Rb$_4$CuSi$_2$O$_7$ (space group P$\bar{1}$) | r2SCAN+U | unit cell volume (14 atoms): 259.1 Å³
BaAg2(CN)4 (space group I4/mmm) | r2SCAN | unit cell volume (22 atoms): 444.0 Å³
CoPtNi$_3$Al$_3$ (space group P4mm) | PET-OMat-S (machine-learned potential) | unit cell volume (8 atoms): 97.50 Å³
κ-carbide Fe$_3$AlC | PBEsol (remark: doubtful) | unit cell volume: 50.32 Å³ | number of atoms in the cell: 5
Li$_9$Sb$_2$As (space group Immm) | PBEsol | unit cell volume (Z = 2): 386.4 Å³ | volume per atom: 16.10 Å³
fcc Cu | PBEsol+SOC | unit cell volume (4 atoms): 45.43 Å³ | volume per atom: 11.36 Å³
Ge$_5$SiN$_8$ (space group Pm) | PBEsol | unit cell volume (14 atoms): 168.7 Å³
Ba$_3$Si$_2$Ge$_2$ (space group Immm) | PBEsol | unit cell volume: 394.2 Å³ | number of atoms in the cell: 14
HgSiN$_2$ (space group Pna2$_1$) | r2SCAN | unit cell volume: 195.7 Å³ | number of formula units Z: 4 | volume per atom: 12.23 Å³
PdCuPSeS (space group Cmc2$_1$) | r2SCAN | unit cell volume (20 atoms): 354.6 Å³
Ge$_5$SnS$_5$Te (space group P3m1) | SevenNet-l3i5 (machine-learned potential) | unit cell volume: 315.5 Å³ | number of formula units Z: 1
SmOBr (space group P4/nmm) | PBEsol | unit cell volume (6 atoms): 120.7 Å³
Sr3B2O6 (space group R-3c) | MS1 | unit cell volume (hexagonal axes): 916.5 Å³ | number of formula units Z: 6
CeIn$_2$ (space group Cmmm) | SevenNet-l3i5 (machine-learned potential) | unit cell volume: 157.2 Å³ | number of formula units Z: 2
brunogeierite (Fe$_2$GeO$_4$) | PBE0 | unit cell volume: 597.0 Å³ | number of formula units Z: 8
Sr$_2$Pt$_3$Cu (space group R$\bar{3}$m) | PET-OMat-S (machine-learned potential) | unit cell volume (hexagonal axes): 358.7 Å³ | number of atoms in the cell: 18 | volume per atom: 19.93 Å³
Zn2Cd3SeS4 (space group Cm) | PET-MAD-S 1.6 (machine-learned potential) | unit cell volume (20 atoms): 470.3 Å³
SnPb$_2$S$_2$I$_2$ (space group C2/m) | rev-vdW-DF2 | unit cell volume: 467.4 Å³ | number of formula units Z: 2
Nb$_3$Te$_4$ (space group P6$_3$/m) | SevenNet-l3i5 (machine-learned potential) | unit cell volume (14 atoms): 370.9 Å³
Pb$_3$Ge$_5$ (space group P3m1) | PET-MAD-S 1.6 (machine-learned potential) | unit cell volume (8 atoms): 230.9 Å³
cubic Fr₂NaBiBr₆ (space group No. 225) | r2SCAN+rVV10 | unit cell volume (Z = 4): 1471 Å³
BaPb(BO$_3$)$_2$ (space group R$\bar{3}$) | HSE06+D3 | unit cell volume (hexagonal axes): 399.6 Å³ | number of atoms in the cell: 30
Pb$_5$ZnSe$_2$Te$_4$ (space group P3m1) | PET-OMAD-S (machine-learned potential) | unit cell volume: 462.3 Å³ | number of atoms in the cell: 12 | volume per atom: 38.52 Å³
gamma-SnF2 (space group P41212) | r2SCAN+rVV10 | unit cell volume: 208.4 Å³ | number of atoms in the cell: 12